Computed values

1. Ga2 In1 P2 Sb1 (space group Imm2), Ge_P (next to 4 Ga), sublattice concentration 1/10: r2SCAN ΔE_sub 0.92 eV
2. Pm-3m PrMg(110) on R-3c LaAlO3(10-14): r²SCAN+rVV10 with HSE06 band edges (remark: this method failed a lab check: a barrier's change between two metals on one substrate; 4f levels left out) E_c − E_F at the interface 0.80 eV, E_F − E_v at the interface 4.45 eV
3. zinc-blende ZnPo: PBEsol formation enthalpy -0.15 eV/atom
4. Hg1 Ir2 O6 (space group C2/m): r2SCAN CBM effective mass 1.80 m₀
5. Fe2 Rh1 Ti3 (space group P4/mmm): r2SCAN mean atomic volume 13.7 Å^3/atom
6. SrMg5Sn2 (space group Immm): r2SCAN bare plasma frequency ω_pl 2.54 eV, root-mean-square Fermi velocity 4.71 ×10⁵ m/s, ρ_0 × λ 38.9 ×10⁻¹⁶ Ω m², plasma frequency along the direction where it is lowest 2.17 eV, plasma frequency along the direction where it is highest 2.74 eV, resistivity × MFP along the best axis 34.4 ×10⁻¹⁶ Ω m²
7. Hf1 Nb3 O6 (space group R-3): PET-OMat-S (machine-learned potential) G_VRH 63.31 GPa, aggregate Young's modulus Y (VRH) 165.4 GPa, stiffness matrix element C11 231.4 GPa, stiffness matrix element C12 109.6 GPa, stiffness matrix element C13 96.08 GPa, stiffness matrix element C33 215.3 GPa
8. C5 Nb1 Si4 (space group R3m): MACE-MPA-0 (machine-learned potential) stiffness matrix element C44 81.68 GPa, Poisson's ratio (Hill) 0.275, polycrystalline P-wave velocity 9.267 km/s, transverse elastic wave velocity in the polycrystal 5.162 km/s, Debye temperature (elastic) 761.0 K
9. Ga_Si at the Y3Si5(0001)/Si(111) interface, 1.3×10¹⁴/cm²: r2SCAN (remark: a nearly equal site gives another shift; an idealized interface; this method failed its lab check) ΔSBH for electrons (doped − undoped) 0.22 eV
10. Al1 Au1 C1 Sc2 (space group P4/mmm): r2SCAN 11 component of the elastic stiffness tensor in Voigt notation 228 GPa, 12 component of the elastic stiffness tensor in Voigt notation 58.9 GPa, 13 component of the elastic stiffness tensor in Voigt notation 80.8 GPa, 33 component of the elastic stiffness tensor in Voigt notation 251 GPa, 44 component of the elastic stiffness tensor in Voigt notation 82.4 GPa, 66 component of the elastic stiffness tensor in Voigt notation 59.8 GPa
11. F1 La1 Mo1 O4 (space group P2_1/c): r2SCAN bandgap pressure coefficient α_P 5.9 meV/GPa, calculated dE_g/d ln V -0.41 eV, calculated slope of the minimum direct gap vs. ln(V/V_0) -0.67 eV, hydrostatic bulk modulus 70.0 GPa
12. As2 Ca1 Cu1 Y1 (space group P6_3mc): r2SCAN ε_2^inter(3 eV) 8.6, ε_2^inter(5 eV) 7.7